GGA-PBEsol gives VNi in Cmmm, No. 65 a unit-cell volume of 45.70 Å³, a number of atoms in the cell of 4 and a volume per atom of 11.43 Å³.